Formula & Symmetry & System & Method & Mean surface energy [J/m²] & Mean tensile surface stress averaged over directions [N/m] \\
\hline
orthorhombic ordered YGe$_{0.25}$Si$_{0.75}$(001) & Pmm2 & top layer Y, then Si and Ge and, on the other side, top layer Y, then Si, Si, Y, Y and Ge & r²SCAN & 1.10 & 1.3 \\
tetragonal Ba$_2$Cu$_3$O$_4$Cl$_2$(103) & I4/mmm & top layer Cu, then O$_2$Cl and, on the other side, top layer O$_2$Cl, then Ba & r²SCAN & 0.60 & 0.1 \\
BaPtGe3 & I4mm & (001) surface, ending in half a plane of Ba over Ge and, on the other side, ending in half a plane of Ba over Pt & r²SCAN & 0.93 & 0.3 \\
cubic SrPt$_2$(110) & Fd$\bar{3}$m & top layer Pt, then SrPt and, on the other side, top layer SrPt, then Pt & r²SCAN & 1.39 & 0.5 \\
tetragonal Zr$_4$RhIr(110) & I422 & top layer 2 Zr, then Zr and, on the other side, top layer Zr, then RhIr & r²SCAN & 1.88 & 1.2 \\
orthorhombic ScZrCo$_2$Al(001) & Imm2 & top layer half a layer of Sc, then Co$_2$Al and, on the other side, top layer half a layer of Sc, then Zr & r²SCAN & 1.89 & 2.3 \\
Nb3S5 & P1 & (1-13) surface, ending in 3 S (out of 5 S) over 5 Nb and, on the other side, ending in 2 S (out of 5 S) over NbS5 & r²SCAN & 1.13 & 0.6 \\
MgCdSe2 & R3m & (01-18) surface, ending in MgCdSe2 over MgCdSe2 & r2SCAN+rVV10 & 0.55 & 0.2 \\
hexagonal Pb$_5$(PO$_4$)$_3$Cl(10$\bar{1}$0) & P6$_3$/m & top layer Pb, then 2 O and, on the other side, top layer Pb, then O & r²SCAN & 0.45 & 0.2 \\
tetragonal Tb$_2$MgGe$_2$(110) & P4/mbm & top layer 2 Mg, then Tb and, on the other side, top layer Tb, then Ge & r²SCAN & 1.47 & 0.9 \\
Nb3VSe6 & P6322 & (10-11) surface, ending in Se over Nb, Se, Se, Nb, Se, Se, Nb, Se and V and, on the other side, ending in Se over Nb, Se, Se, Nb, Se and V & r²SCAN & 1.26 & 0.5 \\
cubic Er$_5$Mg$_{24}$(211) & I$\bar{4}$3m & top layer 2 Mg, then Er$_2$Mg$_2$ and, on the other side, top layer Er, then 2 Mg & r²SCAN & 0.95 & 0.4 \\
orthorhombic Ba$_7$Ga$_4$Sb$_9$(100) & Pmmn & top layer Ba$_3$Ga$_2$Sb$_5$, then Ga and, on the other side, top layer Ga, then 2 Sb & r2SCAN+rVV10 & 0.73 & 0.8 \\
MgCuAl2 & Cmcm & (001) surface, ending in MgCu over Al and, on the other side, ending in Al over Al & r²SCAN & 1.45 & 0.6 \\
ZnVSF5 & P-1 & (010) surface, ending in 2 F (out of 3 F) over V and, on the other side, ending in F (out of 3 F) over S & r²SCAN & 0.28 & 0.1 \\
BaSn2S5 & Pccn & (010) surface, ending in BaS over S and, on the other side, ending in S over Sn & r2SCAN+rVV10 & 0.56 & 0.5 \\
half-Heusler MnPtSn & F-43m & (111) surface, ending in Sn over Pt and, on the other side, ending in Mn over Pt & r²SCAN & 1.04 & -0.6 \\
orthorhombic CoRh$_4$Ga$_3$(001) & Pmmm & top layer Rh, then Ga and, on the other side, top layer RhGa, then Rh & r²SCAN & 1.66 & 3.5 \\
Na2CO3 & C2/m & (110) surface, ending in half a plane of Na over O & r²SCAN & 0.49 & 0.1 \\
monoclinic Hg$_3$SeS$_2$(110) & Cc & top layer S, then Hg and Se and, on the other side, top layer Hg, then S and Hg & r2SCAN+rVV10 & 0.42 & 0.0 \\
CeYbS3 & Cmcm & (001) surface, ending in CeS over S and, on the other side, ending in S over Yb & r²SCAN & 0.79 & -0.8 \\
YbBCO (Ba$_2$YbCu$_3$O$_7$) & - & (011) surface, top layer O, then O and YbCu and, on the other side, top layer Ba, then Cu & r²SCAN & 1.24 & 2.3 \\
C14H12CdN8S2 & P-1 & (011) surface, ending in S (out of CS) over C (out of CH), N (out of HN), Cd, HN, CH, H, CS and H and, on the other side, ending in H (out of HN) over H (out of CH), H, C (out of CS) and H & r2SCAN+rVV10 & 0.19 & 0.2 \\
tetragonal YCu$_2$O$_4$(101) & I4$_1$/a & top layer O, then YO and, on the other side, top layer O, then O and 3 Cu & r²SCAN & 1.57 & 0.9 \\